formula, space group, theory, remark, result
triclinic CsPbSe3, P-1, PBEsol, -, volume of the conventional unit cell 363.1 Å³; number of atoms in the cell 10
trigonal La2Ni6Al, P-3m1, r2SCAN, -, volume of the conventional unit cell (Z = 1) 140.8 Å³
tetragonal AlAs, P42/mnm, TM, -, volume of the conventional unit cell (Z = 4) 189.5 Å³; volume per atom 23.69 Å³
ZrNb2N3, P-3m1, PBE, -, volume of the conventional unit cell (Z = 1) 67.42 Å³
monoclinic InIBr2, Cm, LDA, -, volume of the conventional unit cell (Z = 4) 526.9 Å³; volume per atom 32.93 Å³
NbBO4, I41/amd, r2SCAN+rVV10, -, volume of the conventional unit cell (Z = 4) 211.9 Å³
monoclinic BaSrGaGeN, P21/m, r2SCAN+rVV10, -, volume of the conventional unit cell (10 atoms) 247.5 Å³
Sn3Ge3Se3TeS2, Amm2, PBEsol, -, volume of the conventional unit cell 577.3 Å³; number of atoms in the cell 24; volume per atom 24.05 Å³
TiFe2Pb, Fm-3m, r2SCAN, -, volume of the conventional unit cell (Z = 4) 225.5 Å³
orthorhombic S, C2221, BEEF-vdW, -, volume of the conventional unit cell 246.7 Å³; number of atoms in the cell 8
trigonal GeSiC2, P3m1, PBEsol, -, volume of the conventional unit cell 88.75 Å³; number of formula units Z 2
monoclinic NbSb3O10, Cm, SevenNet-0 (machine-learned potential), -, volume of the conventional unit cell 405.2 Å³; number of formula units Z 2
CsYZnS3, Cmcm, r2SCAN+rVV10, -, volume of the conventional unit cell 640.6 Å³; number of atoms in the cell 24
hexagonal Ti4GaC2O, P-6m2, OFR2, -, volume of the conventional unit cell (Z = 1) 93.08 Å³
Cu4Lu4Se7S, Imm2, PBEsol, -, volume of the conventional unit cell 788.8 Å³; number of atoms in the cell 32
orthorhombic TiSnO4, Cmm2, r2SCAN+rVV10, -, volume of the conventional unit cell (12 atoms) 134.5 Å³
monoclinic NaFe2O3, P21, r2SCAN+U, -, volume of the conventional unit cell 126.8 Å³; number of atoms in the cell 12
B5AlN4Sb2, R3, PBEsol, -, "volume of the conventional unit cell (hexagonal axes, 36 atoms) 394.1 Å³"
hexagonal ZrAuZn, P63/mmc, r2SCAN, -, volume of the conventional unit cell 105.1 Å³; number of atoms in the cell 6; volume per atom 17.52 Å³
brannerite-type MgV2O6, C2/m, BLYP, it relaxed far from the starting structure, volume of the conventional unit cell (18 atoms) 431.6 Å³; volume per atom 23.98 Å³
CuAu-ordered Ga2SbAs, P-4m2, PBE+D3(BJ), -, volume of the conventional unit cell 105.3 Å³; number of atoms in the cell 4
InSbSe3, Cmc21, PET-MAD-S 1.6+D3(BJ) (machine-learned potential), -, volume of the conventional unit cell 529.7 Å³; number of formula units Z 4; volume per atom 26.48 Å³
tetragonal SrAuCuGe2, I-4m2, HSE12, -, volume of the conventional unit cell 200.5 Å³; number of atoms in the cell 10
cubic Ba4In10Sn13, I-43m, r2SCAN, -, volume of the conventional unit cell 1787 Å³; number of formula units Z 2
rhombohedral VTiCN, R3m, PBEsol, -, volume of the conventional unit cell (hexagonal axes) 108.9 Å³; number of formula units Z 3
L12 Ni3Ge, -, PBEsol, -, volume of the conventional unit cell (Z = 1) 43.80 Å³
cubic CaMgGe, F-43m, PBEsol, -, volume of the conventional unit cell 302.4 Å³; number of atoms in the cell 12
cubic GdGaO3, Pm-3m, r2SCAN, -, volume of the conventional unit cell 55.66 Å³; number of formula units Z 1
monoclinic CrTaO4, P2/m, r2SCAN+U, -, volume of the conventional unit cell (12 atoms) 142.2 Å³
monoclinic HfZr2B2, C2/m, optB88-vdW, -, volume of the conventional unit cell (10 atoms) 169.9 Å³; volume per atom 16.99 Å³
orthorhombic Pd3Ag3Au2, Immm, r2SCAN, -, volume of the conventional unit cell (Z = 2) 261.9 Å³
Mg6Rh4ZnCdSi4, Cm, SevenNet-l3i5 (machine-learned potential), -, volume of the conventional unit cell (32 atoms) 534.4 Å³